DFT results

Calculations on InSbSe in P2/m (wavelength: 980, thickness: 1000, diameter: 20, bias: 1, gap: HSE06, bands: semilocal) with HSE06, with r2SCAN's spin-orbit correction yield a calculated photodiode Eg of 0.43 eV.

With HSE06, with r2SCAN's spin-orbit correction, we obtain for ordered CdSe0.25S0.75 in I-42m a calculated photodiode Eg of 1.92 eV.